First-principles data

Co2Pt8ZnCd (I4/mmm) was studied in r²SCAN, where its cell volume (24 atoms) equals 353.4 Å³. Within r2SCAN+rVV10, arsenopyrite-type RhP2 is found to have a cell volume of 180.1 Å³ and a number of atoms in the cell of 12. Within r²SCAN, Ca2YSn9 (P4/mmm) is found to have a cell volume of 315.2 Å³ and a number of formula units Z of 1. Within LDA, K2SnBr3I3 (Fmm2) is found to have a cell volume (Z = 4) of 1237 Å³. Within LDA, AgZn2InS4 (I-42m) is found to have a cell volume (16 atoms) of 331.0 Å³. K2CuNbS4 (Fddd) was studied in vdW-DF2, where its cell volume (Z = 8) equals 1789 Å³ and its volume per atom equals 27.95 Å³. W2SiGe (Pmmm) was studied in r²SCAN, where its cell volume equals 59.76 Å³ and its number of formula units Z equals 1. Within mBEEF, Pb2Ge3Si3 (Amm2) is found to have a cell volume of 409.9 Å³, a number of formula units Z of 2 and a volume per atom of 25.62 Å³. InAlSb2 (Pmmn) was studied in MACE-MPA-0 (machine-learned potential), where its cell volume equals 207.0 Å³ and its number of atoms in the cell equals 8. Within GGA-PBEsol, SmCo3B2 (P6/mmm) is found to have a cell volume of 64.50 Å³ and a number of formula units Z of 1. CdMnO3 (I4/mcm) was studied in r²SCAN (remark: not the ground state), where its cell volume (20 atoms) equals 205.5 Å³. Within SevenNet-l3i5 (machine-learned potential), ScTiZr6Cu4 (I4mm) is found to have a cell volume of 454.8 Å³, a number of atoms in the cell of 24 and a volume per atom of 18.95 Å³. Within r²SCAN, SrHg2 (P6/mmm) is found to have a cell volume of 86.66 Å³ and a number of atoms in the cell of 3. Within r²SCAN, RbYHgTe3 (Cmcm) is found to have a cell volume (24 atoms) of 869.3 Å³ and a volume per atom of 36.22 Å³. Sc2TaNbO8 (C2) was studied in GGA-PBE, where its cell volume equals 271.3 Å³ and its number of formula units Z equals 2. Ra3Mo2O9 (Cm) was studied in r2SCAN+U, where its cell volume equals 435.7 Å³ and its number of atoms in the cell equals 28. Within MACE-MPA-0 (machine-learned potential), BaFe2P4O14 (C2/c) (remark: not the ground state) is found to have a cell volume of 1111 Å³ and a number of atoms in the cell of 84. Within PBE+D3(BJ), ZrWSe2Te2 (P3m1) is found to have a cell volume (12 atoms) of 282.2 Å³ and a volume per atom of 23.52 Å³. Within CHGNet 0.3.0 (machine-learned potential), Au2InGa2 (P63/mmc) is found to have a cell volume of 211.3 Å³ and a number of atoms in the cell of 10. Within EAM (force field), Co2Al3 (P-3m1) is found to have a cell volume of 77.43 Å³ and a number of atoms in the cell of 5. WTc2Si (Cm) was studied in r²SCAN, where its cell volume (Z = 6) equals 343.7 Å³ and its volume per atom equals 14.32 Å³. NaTe (P42/mcm) was studied in r²SCAN, where its cell volume equals 406.2 Å³ and its number of atoms in the cell equals 12. CaV2O6 (Pbcn) was studied in r²SCAN, where its cell volume equals 405.7 Å³ and its number of atoms in the cell equals 36. CdAsP (I212121) was studied in r²SCAN, where its cell volume (12 atoms) equals 286.4 Å³ and its volume per atom equals 23.86 Å³.